{"compound": "MoO₅S", "space_group": "P-1, #2", "method": "r2SCAN+U", "ratio of bulk to shear moduli (K/G)": 1.37, "longitudinal elastic wave velocity (vl) [km s⁻¹]": 5.76, "transverse elastic wave velocity vt [km s⁻¹]": 3.50, "average sound velocity [km s⁻¹]": 3.87, "Debye temperature [K]": 496, "lower limit of lattice thermal conductivity [W m⁻¹ K⁻¹]": 1.3}